{"formula": "CaTiTeO₆", "sg": "P312, No. 149", "case": "free holes", "xc": "HSE06+SOC", "remark": "The holes are so heavy that they may hop rather than move in bands, which the calculation assumes", "Seebeck coefficient at 600 K and a carrier concentration of 1e+18 cm⁻³ [uV/K]": 836, "Seebeck coefficient at 600 K and a carrier concentration of 1e+19 cm⁻³ [uV/K]": 638, "Seebeck coefficient at 600 K and a carrier concentration of 1e+20 cm⁻³ [uV/K]": 440, "Seebeck coefficient at 600 K and a carrier concentration of 1e+21 cm⁻³ [uV/K]": 241}
{"formula": "θ-Al₂O₃", "sg": "C2/m, No. 12", "case": "free holes", "xc": "r²SCAN+SOC", "Seebeck coefficient at 600 K and a carrier concentration of 1e+18 cm⁻³ [uV/K]": 747, "Seebeck coefficient at 600 K and a carrier concentration of 1e+19 cm⁻³ [uV/K]": 549, "Seebeck coefficient at 600 K and a carrier concentration of 1e+20 cm⁻³ [uV/K]": 352, "Seebeck coefficient at 600 K and a carrier concentration of 1e+21 cm⁻³ [uV/K]": 163}